glassy SiBAlON (24.6 at.% Si, 13.1 at.% B, 3.3 at.% Al, 29.5 at.% O and 29.5 at.% N)
functional: r2SCAN with HSE06's shift
remark: a learned potential made the glass
computed Tauc gap: 5.099 eV
refractive index at 633 nm: 1.736

glassy zinc tin tungsten oxide (Sn/(Zn+Sn+W) = 0.33, W/(Zn+Sn+W) = 0.12)
functional: r2SCAN with HSE06's shift
remark: a learned potential made the glass
computed Tauc gap: 3.255 eV
refractive index at 633 nm: 2.065

amorphous Al88Si12 oxynitride with 16% N
functional: r2SCAN with HSE06's shift
remark: a learned potential made the glass
computed Tauc gap: 5.100 eV
refractive index at 633 nm: 1.730

glassy Te-As-Se-Ge (19 at.% As, 18 at.% Se and 9 at.% Ge, balance Te)
functional: r2SCAN with HSE06's shift
remark: a learned potential made the glass; this method failed a lab check: Tauc gap, between like materials
computed Tauc gap: 0.796 eV

amorphous Al61Nb22Hf17 oxide
functional: r2SCAN with HSE06's shift
remark: a learned potential made the glass
computed Tauc gap: 4.495 eV
refractive index at 633 nm: 1.914

glassy zinc indium tungsten oxide (In/(Zn+In+W) = 0.17, W/(Zn+In+W) = 0.17)
functional: r2SCAN with HSE06's shift
remark: a learned potential made the glass
computed Tauc gap: 3.200 eV
refractive index at 633 nm: 2.054

amorphous Sb35As5Se48Te12
functional: r2SCAN with HSE06's shift
remark: a learned potential made the glass; this method failed a lab check: Tauc gap, between like materials
computed Tauc gap: 1.14 eV

glassy Se-Ge-P (23 at.% Ge and 9 at.% P, balance Se)
functional: r2SCAN with HSE06's shift
remark: a learned potential made the glass; this method failed a lab check: Tauc gap, between like materials
computed Tauc gap: 1.72 eV

glassy tantalum titanium oxide (Ti/(Ta+Ti) = 0.25)
functional: r2SCAN with HSE06's shift
remark: a learned potential made the glass
computed Tauc gap: 4.356 eV
refractive index at 633 nm: 2.172

glassy Se-Ga-As-Sb (25 at.% Ga, 13 at.% As and 7 at.% Sb, balance Se)
functional: r2SCAN with HSE06's shift
remark: a learned potential made the glass; this method failed a lab check: Tauc gap, between like materials
computed Tauc gap: 1.458 eV

glassy Ge3Te7
functional: r2SCAN with HSE06's shift
remark: a learned potential made the glass; this method failed a lab check: Tauc gap, between like materials
computed Tauc gap: 0.578 eV

amorphous Hf92Si8 oxide
functional: r2SCAN with HSE06's shift
remark: a learned potential made the glass
computed Tauc gap: 5.565 eV
refractive index at 633 nm: 2.050

glassy hafnium silicon aluminum titanium oxide (Si/(Hf+Si+Al+Ti) = 0.18, Al/(Hf+Si+Al+Ti) = 0.15, Ti/(Hf+Si+Al+Ti) = 0.08)
functional: r2SCAN with HSE06's shift
remark: a learned potential made the glass
computed Tauc gap: 4.772 eV
refractive index at 633 nm: 1.959

glassy S-Ge-Te-Se (27 at.% Ge, 24 at.% Te and 21 at.% Se, balance S)
functional: r2SCAN with HSE06's shift
remark: a learned potential made the glass; this method failed a lab check: Tauc gap, between like materials
computed Tauc gap: 1.163 eV

glassy tantalum tellurium oxide (Ta/(Ta+Te) = 0.48)
functional: r2SCAN with HSE06's shift
remark: a learned potential made the glass
computed Tauc gap: 3.881 eV
refractive index at 633 nm: 2.157

amorphous Si66Al34 oxynitride with 40% N
functional: r2SCAN with HSE06's shift
remark: a learned potential made the glass
computed Tauc gap: 5.164 eV
refractive index at 633 nm: 1.760

glassy titanium niobium oxide (Nb/(Ti+Nb) = 0.3)
functional: r2SCAN with HSE06's shift
remark: a learned potential made the glass
computed Tauc gap: 4.133 eV
refractive index at 633 nm: 2.312

glassy tantalum gallium niobium oxide (Ta0.76Ga0.13Nb0.11O2.37)
functional: r2SCAN with HSE06's shift
remark: a learned potential made the glass
computed Tauc gap: 4.601 eV
refractive index at 633 nm: 2.071

amorphous Ge22Sb13S44Se21
functional: r2SCAN with HSE06's shift
remark: a learned potential made the glass; this method failed a lab check: Tauc gap, between like materials
computed Tauc gap: 2.039 eV

glassy Sb-Te-Se-Ge (26 at.% Te, 24 at.% Se and 23 at.% Ge, balance Sb)
functional: r2SCAN with HSE06's shift
remark: a learned potential made the glass; this method failed a lab check: Tauc gap, between like materials
computed Tauc gap: 0.691 eV

glassy Se-Ge-As (31 at.% Ge and 28 at.% As, balance Se)
functional: r2SCAN with HSE06's shift
remark: a learned potential made the glass; this method failed a lab check: Tauc gap, between like materials
computed Tauc gap: 1.122 eV

glassy LaSiHfON (25.2 at.% La, 12.4 at.% Si, 3.7 at.% Hf, 36.4 at.% O and 22.3 at.% N)
functional: r2SCAN with HSE06's shift
remark: a learned potential made the glass
computed Tauc gap: 3.658 eV
refractive index at 633 nm: 2.172

glassy hafnium tantalum titanium oxide (Ta/(Hf+Ta+Ti) = 0.28, Ti/(Hf+Ta+Ti) = 0.06)
functional: r2SCAN with HSE06's shift
remark: a learned potential made the glass
computed Tauc gap: 4.643 eV
refractive index at 633 nm: 2.105

glassy SiCaON (28.7 at.% Si, 14.8 at.% Ca, 25.5 at.% O and 31.1 at.% N)
functional: r2SCAN with HSE06's shift
remark: a learned potential made the glass
computed Tauc gap: 4.904 eV
refractive index at 633 nm: 1.850

a-Si0.76Y0.17B0.07Ox
functional: r2SCAN with HSE06's shift
remark: a learned potential made the glass
computed Tauc gap: 6.647 eV
refractive index at 633 nm: 1.556

glassy tantalum germanium oxide (Ta0.84Ge0.16O2.42)
functional: r2SCAN with HSE06's shift
remark: a learned potential made the glass
computed Tauc gap: 4.687 eV
refractive index at 633 nm: 2.027

glassy hafnium aluminum magnesium oxide (Al/(Hf+Al+Mg) = 0.23, Mg/(Hf+Al+Mg) = 0.1)
functional: r2SCAN with HSE06's shift
remark: a learned potential made the glass
computed Tauc gap: 5.645 eV
refractive index at 633 nm: 1.986

glassy Ge-Se-As-Te (31 at.% Se, 11 at.% As and 9 at.% Te, balance Ge)
functional: r2SCAN with HSE06's shift
remark: a learned potential made the glass; this method failed a lab check: Tauc gap, between like materials
computed Tauc gap: 0.511 eV

glassy Se-Te-P (40 at.% Te and 9 at.% P, balance Se)
functional: r2SCAN with HSE06's shift
remark: a learned potential made the glass; this method failed a lab check: Tauc gap, between like materials
computed Tauc gap: 0.782 eV

glassy aluminum silicon oxide (Si/(Al+Si) = 0.38)
functional: r2SCAN with HSE06's shift
remark: a learned potential made the glass
computed Tauc gap: 6.158 eV
refractive index at 633 nm: 1.584

amorphous Sb5Te80Se15
functional: r2SCAN with HSE06's shift
remark: a learned potential made the glass; this method failed a lab check: Tauc gap, between like materials
computed Tauc gap: 0.593 eV

glassy As-Se-Te (36 at.% Se and 26 at.% Te, balance As)
functional: r2SCAN with HSE06's shift
remark: a learned potential made the glass; this method failed a lab check: Tauc gap, between like materials
computed Tauc gap: 0.948 eV